Simulation summary

compound  space group  case  functional  remark  result
FeCo2AuN  P4/mmm  -  r²SCAN  -  magnetisation 1.25 T; spin polarisation at Fermi level -70 %
cubic zirconium carbide  -  at 300 K  r²SCAN  -  median free path (heat carriers) 66 nm; median speed (heat carriers) 3.9 km/s; median lifetime (heat carriers) 14 ps
K2FeNp3O12  P-1  -  r2SCAN+U  -  sizes of spin moments (with spin-orbit coupling, Fe) 3.95 μB; net spin moment (with spin-orbit coupling) 6.89 μB per formula unit
Mg4RhAu3  P4/mmm  -  r²SCAN  -  energy of formation -0.59 eV/atom
Ag2Al2S3Se  C2  -  GGA-PBEsol  -  transverse speed of sound in a polycrystal 2.149 km/s; elastic Debye temperature 259.6 K
La2Mg5Zn12  R-3m  -  r²SCAN  -  electrons outside the atoms per formula unit 0.05
Cd2OSe  Pnma  -  r²SCAN  -  permittivity at 633 nm (ε1) 7.4; permittivity at 633 nm (ε2) 1.9
Y3Mg7  C2/m  -  r²SCAN  -  electrons per atom (filled shells, Y 4d) 2.8; band centre from the Fermi level (filled shells, Y 4d) -1.13 eV
SrCrCoP2  I-4m2  -  HSE  -  calculated band gap 0.00 eV
Mg2In  P-1  -  r²SCAN  metallic, and in good metals electrons carry most of the heat  bulk over shear modulus 2.38; longitudinal sound speed 4.18 km/s; transverse sound speed 2.17 km/s; mean sound speed 2.43 km/s; Debye temperature 256 K; minimum lattice thermal conductivity 0.60 W/(m K)
SrZn2SnGe  I4mm  -  r²SCAN  -  volume 22.5 Å³/atom
Pb2OsO5(OH)  Cm  -  r²SCAN  -  Neel temperature 109 K; mean field temperature 211 K; Curie Weiss temperature -164 K; magnon bandwidth 142 meV; fastest magnon speed 97 km/s; slowest magnon speed 20 km/s
Zr2Ru5SiB2  P4/mbm  -  r²SCAN  -  field gradient Vzz (B) 0.04 ×10²¹ V/m²
Mg4AuSn  R-3m  -  r²SCAN  -  absorption of a small sphere in water (400 to 700 nm) 18 μm²/μm³; absorption of a small sphere in water (700 to 1350 nm) 6.4 μm²/μm³
ordered NiGe0.5Si0.5  P21/m  at 300 K  r²SCAN  -  frequency below which heat is carried (50%) 75 cm-1; frequency below which heat is carried (90%) 172 cm-1
Si0.214B0.243N0.543:H glass (30 at.% H, ρ = 2.367 g/cm³)  -  -  r2SCAN+rVV10  a learned potential made the glass  harmonic heat capacity (500 K) 1.34 J/(g K); harmonic heat capacity (600 K) 1.48 J/(g K)